Simulation summary

- Tl2PbBr4 (space group I-42d): DFT (PBEsol) total magnetic moment 0.00 μB per formula unit
- orthorhombic palladium titanium tin oxide PdTi8Sn15O48 (space group Cmm2): HSE06 hybrid DFT total magnetic moment 0.00 μB per formula unit
- rhombohedral LiLuZnWO6 (space group R3): r2SCAN meta-GGA total magnetic moment 0.00 μB per formula unit
- tetragonal AuBS2 (space group I-42d): r2SCAN meta-GGA total magnetic moment 0.00 μB per formula unit
- monoclinic sodium titanium chromium oxide Na2Ti7Cr2O19 (space group C2/m): PBE+U (remark: another spin order may be lower) total magnetic moment 3.99 μB per formula unit
- triclinic C12H16Cl2CuN4O8 (space group P-1): r2SCAN+D3(BJ) total magnetic moment 1.00 μB per formula unit
- tetragonal Cr-Co compound CrCo7 (space group P4/mmm): vdW-DF-cx (remark: doubtful; another spin order may be lower) total magnetic moment 7.37 μB per formula unit
- rhombohedral Sb2Te2S (space group R-3m): r2SCAN+rVV10 total magnetic moment 0.00 μB per formula unit
- CuAuI4 (space group P2/c): DFT (PBE) total magnetic moment 0.00 μB per formula unit
- orthorhombic barium thorium iodide BaThI6 (space group Pmma): r2SCAN meta-GGA total magnetic moment 0.00 μB per formula unit
- rhombohedral Y-Co compound YCo3 (space group R-3m): DFT (PBEsol) total magnetic moment 3.39 μB per formula unit
- triclinic barium indium ruthenium oxide BaIn2RuO6 (space group P-1): r2SCAN meta-GGA total magnetic moment 0.00 μB per formula unit